When BaMgSnWO₆ [R3m] is calculated with the Bethe-Salpeter equation (on r2SCAN's bands, from G0W0's gap), the calculated photon energy of the first bright exciton (counted from G0W0's gap) is 3.51 eV.